Computed values

Compound; Symmetry; Case; Theory; Remark; Result
ordered InBr0.2Cl0.8; I4/m, no. 87; -; r2SCAN+rVV10; -; mean electron effective mass 0.46 m_e
Zr2Co2Au; P4/mbm; (101) surface, 10.3 Å film; DFT (LDA); -; density of states within about 0.2 eV of the Fermi level 0.827 states/eV per atom
ZnBe2S3; Fdd2, no. 43; V_Be center, Wyckoff position 8a (0, 0, 0.5); r2SCAN with HSE06 band edges; further charges may be stable; emission width at 300 K (electron capture at charge -1) 0.41 eV
LiAcCd2O4; Cmcm, no. 63; -; DFT-HSE06; -; calculated band gap 2.74 eV
rhombohedral Ni3C(01-12)/trirutile MgSb2O6(101) interface; -; -; r2SCAN+rVV10; -; "shortest distance across 1.87 Å; interface dipole -1.26 eV"
Tl2SeS2; Cmc2_1, no. 36; -; r2SCAN+rVV10; -; mean electron effective mass 0.30 m_e
Mg2NF; I41/amd; interstitial F, in the growth that favours it most; r2SCAN with HSE06 band edges; -; formation energy with Fermi level at valence band top (charge -1) 4.28 eV
Pb2Br3F; C2/m, no. 12; -; r2SCAN+rVV10 shifted to the HSE06 gap; -; "onset of direct absorption at 1 per μm 3.73 eV; calculated onset above band gap 0.39 eV; onset of direct absorption at 10 per μm 4.37 eV; direct absorption at 589 nm 0.00 per μm; efficiency of an ideal solar cell 0.5 μm thick by direct absorption 0.5 %"
La3Cu11; Immm; -; DFT-r2SCAN; -; "mean Bader charge (La) 1.42 e; mean Bader charge (Cu) -0.39 e"
cubic RuAl(100)/hexagonal InGaO3(0001) interface, coincidence cell 4; -; -; r2SCAN+rVV10; this method failed a lab check: work of separation; work of separation 2.32 J/m²
Ba2La2Bi2P; I4/mmm, no. 139; -; r2SCAN+rVV10; -; "reflectance (450 nm) 36 %; reflectance (550 nm) 39 %; reflectance (633 nm) 36 %; reflectance (650 nm) 35 %"
Li4PtGaO6; C2, no. 5; -; DFT-r2SCAN; -; bulk modulus 114 GPa
cesium niobate; P2_1/c, no. 14; -; r2SCAN shifted to the HSE06 gap; -; "refractive index at 589 nm (at 22° from c) 1.90; refractive index at 589 nm (along b) 1.92; refractive index at 589 nm (at 25° from a) 1.94"
Co2PtSiGe; Amm2, no. 38; -; DFT (LDA); doubtful: it includes the strain energy of another functional's geometry; formation energy -0.17 eV/atom
Ce2CoGe; P2_1/m, no. 11; -; DFT-r2SCAN; -; net magnetic moment 0.28 μB/atom
chromium titanium aluminum carbide; P6_3/mmc, no. 194; -; PBEsol+DMFT; -; "largest lasting moment of a d shell in the paramagnet 0.560 μB; largest instantaneous moment of a d shell 1.982 μB; mass enhancement of the quasiparticles 1.532"